{"formula": "Y5SiTe4", "sg": "I4/m", "case": "(001) face", "xc": "r2SCAN+rVV10", "work function [eV]": 3.1}